Calculated properties

Calculations on layered LiO2V [R-3m, rhombohedral] with vdW-DF-cx (remark: in its own antiferromagnetic order) yield a magnetic moment of 0.00 μB/formula unit.
With PBE, we obtain for FePb2 [P42/mnm] (remark: another spin order may be lower) a net moment of 1.34 μB/formula unit.
With vdW-DF-cx, we obtain for δ-MoN [P63mc, hexagonal] a magnetic moment per formula unit of 0.00 μB.
With r2SCAN, we obtain for rhombohedral Se2TbTl [R-3m, rhombohedral] (remark: other calculations of this phase find no net moment) a total magnetic moment of 6.0 μB per formula unit.
Calculations on Li2Zr2N3 [R-3m] with r²SCAN+rVV10 yield a magnetic moment per formula unit of 0.00 μB.
Calculations on orthorhombic Fe2Mn3Ni2RuZr4 [Amm2, orthorhombic] with r2SCAN yield a M_tot of 12.67 μB per formula unit.
With r2SCAN, we obtain for cubic P3Pd [Im-3, cubic] a total spin moment of 0.00 μB per formula unit.
Calculations on Mn3GaN [Pm-3m] with AM05 yield a total spin moment per formula unit of 2.87 μB.
With r²SCAN+rVV10, we obtain for monoclinic BrI3Tl2 [P21/m, monoclinic] a total magnetic moment of 0.00 μB/formula unit.
With r2SCAN, we obtain for Y4AgNiO8 [Cmmm] (remark: another spin order may be lower) a net moment of 0.99 μB/formula unit.
Calculations on orthorhombic MnSi2Ti8 [Immm, orthorhombic] with r2SCAN yield a total spin moment of 0.00 μB per formula unit.
Calculations on tetragonal AlRh2Tl [P4/mmm, tetragonal] with r2SCAN yield a total magnetic moment of 0.00 μB per formula unit.
With r2SCAN, we obtain for tetragonal CrIr4V2Zn [P4/mmm, tetragonal] a net moment of 0.00 μB/formula unit.
Calculations on rhombohedral FeNi5Te6 [R-3, rhombohedral] with PBEsol (remark: another spin order may be lower) yield a total magnetic moment per formula unit of 0.59 Bohr magnetons.
With r²SCAN+U, we obtain for tetragonal AlLaMnO4 [I4mm, tetragonal] a total magnetic moment per formula unit of 0.00 Bohr magnetons.
Calculations on trigonal LaNa2O9RuTi2 [P-3c1, trigonal] with r²SCAN+U yield a total spin moment per formula unit of 0.00 μB.
With r2SCAN, we obtain for V3Co2Ru6Zn [P-3m1] (remark: the magnetic order is undecided) a total magnetic moment of 0.00 μB/formula unit.
Calculations on tetragonal CuHg2Te4Tl [I-4, tetragonal] with r2SCAN yield a total magnetic moment of 0.00 μB/formula unit.
With r2SCAN, we obtain for monoclinic Mn2S3Sn2Te [Pm, monoclinic] a magnetic moment of 0.00 μB/formula unit.
Calculations on tetragonal C2CrLaMn [I-4m2, tetragonal] with r2SCAN yield a magnetic moment of 1.21 μB/formula unit.
Calculations on CuAlP4 [P43] with r2SCAN yield a total spin moment per formula unit of 0.00 μB.
Calculations on cubic Gd2O12W3 [P213, cubic] with r2SCAN (remark: the magnetic order is undecided) yield a total spin moment of 0.00 μB per formula unit.
With r2SCAN, we obtain for trigonal O6PbRu2 [P-31m, trigonal] a total spin moment of 0.00 μB/formula unit.
Calculations on β-Mn-type Al2CW3 with r2SCAN yield a total spin moment per formula unit of 0.00 μB.
Calculations on hexagonal GeMn3 [P63/mmc, hexagonal] with HSE06 yield a total spin moment of 12.61 μB/formula unit.
With HSE06, we obtain for monoclinic AlLi4N4Ta [P2/m, monoclinic] a magnetic moment per formula unit of 0.00 μB.
With r2SCAN, we obtain for monoclinic GeO3Pt [P21/c, monoclinic] a total magnetic moment of 0.00 μB/formula unit.
Calculations on Fe2Pt3Co [C2/m] with PBEsol+SOC (remark: another spin order may be lower) yield a M_tot of 9.08 μB per formula unit.
With r2SCAN, we obtain for orthorhombic Ca2Pb [Pnma, orthorhombic] a magnetic moment of 0.00 μB per formula unit.
With r²SCAN+rVV10, we obtain for ScAuSi [F-43m] a total spin moment of 0.00 μB per formula unit.
With MVS, we obtain for monoclinic Fe7Ga3 [C2/m, monoclinic] a magnetic moment of 17.94 μB per formula unit.
With r²SCAN+rVV10, we obtain for Cs2BeMn2Te4 [Ibam] a total magnetic moment of 0.00 μB per formula unit.